Simulation summary

Calculations on Hf<sub>2</sub>TiS<sub>6</sub> [P-3m1] with MACE-MPA-0+D3(BJ) (machine-learned potential) yield a unit-cell volume of 186.6 Å³ and a number of atoms in the cell of 9.
With DFT-r2SCAN, we obtain for tetrapalladium sulfide [P-42<sub>1</sub>c] a unit-cell volume (10 atoms) of 149.0 Å³.
Calculations on Ta<sub>4</sub>Re<sub>2</sub>MoIr [Pmmm] with PET-OMAD-S (machine-learned potential) yield a unit-cell volume (Z = 1) of 128.1 Å³ and a volume per atom of 16.01 Å³.
Calculations on ZnMnF4 [I41md] with DFT-r2SCAN yield a unit-cell volume of 294.5 Å³ and a number of formula units Z of 4.
With MACE-MPA-0 (machine-learned potential), we obtain for Pb2HgSTe2 [Imm2] a unit-cell volume of 385.6 Å³ and a number of atoms in the cell of 12.
With DFT (LDA), we obtain for BaWSe4 [I41/a] a unit-cell volume of 719.8 Å³, a number of atoms in the cell of 24 and a volume per atom of 29.99 Å³.
Calculations on Cd<sub>3</sub>Zn<sub>2</sub>Se<sub>3</sub>TeS [Cm] with DFT-HSE06 yield a unit-cell volume of 536.7 Å³ and a number of formula units Z of 2.
With ωB97X, we obtain for Ca<sub>2</sub>MgO<sub>3</sub> [P-3m1] a unit-cell volume (6 atoms) of 75.24 Å³ and a volume per atom of 12.54 Å³.
With DFT-r2SCAN, we obtain for NaFe<sub>4</sub>As<sub>2</sub> [P4<sub>2</sub>/mnm] a unit-cell volume of 216.2 Å³, a number of atoms in the cell of 14 and a volume per atom of 15.44 Å³.
With DFT-PBEsol, we obtain for infinite-layer CaFeO<sub>2</sub> [P4/mmm] a unit-cell volume (Z = 1) of 45.83 Å³.
With DFT (LDA), we obtain for ScAl3N4 [Cm] a unit-cell volume of 176.4 Å³ and a number of formula units Z of 2.
With DFT-PBEsol, we obtain for TiMn<sub>2</sub>Pt<sub>3</sub> [Cmmm] (remark: not the ground state) a unit-cell volume of 343.9 Å³ and a number of atoms in the cell of 24.